Calculated properties

compound; symmetry; case; functional; V_K formation energy (RPA-corrected) [eV]
KLi2P; Pmmn; neutral potassium vacancy; r2SCAN with the RPA's correction; 1.90